Computed values

Crystal	Symmetry	Theory	Cr-site μ_spin magnitude (incl. SOC) [μB]	Ti-site μ_spin magnitude (incl. SOC) [μB]	net spin magnetisation including spin-orbit coupling [μB per formula unit]
Cr2 K2 Te6 Ti1	No. 12	r2SCAN+rVV10	3.15	0.27	6.12